Computed values

compound; space group; theory; result
tetragonal Sr4Sb2Te; I-42d; r2SCAN+rVV10; conventional cell volume (Z = 4) 983.4 Å³
hexagonal LiGd2ZnIn2; P-6m2; PET-OMat-S (machine-learned potential); "cell volume V (Z = 1) 143.5 Å³; volume per atom 23.92 Å³"
hexagonal Hf2MoAl3; P63/mmc; r²SCAN; unit-cell volume (Z = 2) 210.0 Å³
orthorhombic Hf4Sn2Bi5Sb; Fmm2; GGA-PBEsol; "unit cell volume 1193 Å³; number of formula units Z 4"